formula & space group & system & theory & remark & surface ionization potential [eV] \\
\hline
Hf$_{2}$ON$_{2}$ & I4/mmm & (112) facet, outermost layer Hf, subsurface ON$_{2}$, from the bulk band edges & r2SCAN & - & 2.8 \\
KCuTe & P$\bar{6}$m2 & (11$\bar{2}$0) facet, 11.0 Å film & HSE06 & - & 4.4 \\
Sc$_{2}$Se$_{2}$S & C2/m & (131) facet, outermost layer S, subsurface Sc$_{4}$Se$_{4}$, from the bulk band edges & r2SCAN & - & 5.5 \\
Ba$_{5}$ZrN$_{4}$F$_{2}$ & Amm2 & (010) facet, outermost layer F, subsurface 2 Ba, from the bulk band edges & HSE06 & The ionisation energy lies outside the usual range, so it may be wrong & 1.8 \\
Sc$_{4}$O$_{4}$S$_{3}$ & Amm2 & (100) facet, outermost layer a half-occupied layer of ScOS, subsurface ScO, from the bulk band edges & HSE06 & - & 5.6 \\